Simulation summary

crystal	case	method	remark	highest stable charge state [e]
baddeleyite (zirconia)	Ca_Zr-Hf_Zr pair	HSE06 hybrid DFT	the host may rearrange around Ca_Zr–Hf_Zr(0); shallow levels aren't counted	0